At the r2SCAN meta-GGA level, Ti3Rh2In3 (space group P-62m) shows a unit cell volume of 140.7 Å³ and a number of formula units Z of 1.

According to DFT-LDA, PbTiO2S (space group Amm2) has a unit cell volume of 151.1 Å³ and a number of atoms in the cell of 10.

At the r2SCAN meta-GGA level, Pd5Hg2Sb (space group P4/mmm) shows a unit cell volume (Z = 1) of 134.8 Å³.

According to WC, In3NAs2 (space group Imm2) has a unit cell volume of 284.7 Å³, a number of formula units Z of 2 and a volume per atom of 23.73 Å³.

At the PET-OMat-S (machine-learned potential) level, In2SnGeS4 (space group P2/m) shows a unit cell volume of 182.4 Å³ and a number of formula units Z of 1.

According to r²SCAN+rVV10, NaBa2CuThSe5 (space group Cm) has a unit cell volume (Z = 2) of 566.2 Å³ and a volume per atom of 28.31 Å³.

According to r²SCAN+rVV10, Cs2SnSe2S (space group C2/m) has a unit cell volume of 918.7 Å³ and a number of atoms in the cell of 24.

According to HSE12s, TiIrPdCu (space group F-43m) has a unit cell volume of 221.9 Å³, a number of atoms in the cell of 16 and a volume per atom of 13.87 Å³.

At the MACE-MPA-0 (machine-learned potential) level, TiW3 (space group Ama2) shows a unit cell volume (16 atoms) of 258.6 Å³.

At the HSE06 hybrid DFT level, BaCuScS3 (space group Cmcm) shows a unit cell volume of 513.1 Å³ and a number of formula units Z of 4.

At the DFT (PBEsol) level, Ti2AgAl3 (space group P3m1) shows a unit cell volume of 98.56 Å³ and a number of atoms in the cell of 6.

According to MACE-MPA-0 (machine-learned potential), SrHfP2O8 (space group P-3) has a unit cell volume of 175.4 Å³ and a number of atoms in the cell of 12.